When K(110) on TaSi2(10−11) (C40 structure) is calculated with r2SCAN+rVV10, the interfacial cleavage energy is 1.09 J/m2, the work of adhesion (lesser of the work of separation and twice the metal surface energy) is 0.26 J/m2, the Young's contact angle is 0 ° and the interfacial spacing d is 2.12 Å.